Computed values

ZrTi4Nb3N8 (R3m) / PET-OMAD-S (machine-learned potential) / unit cell volume (hexagonal axes): 483.0 Å³ / number of atoms in the cell: 48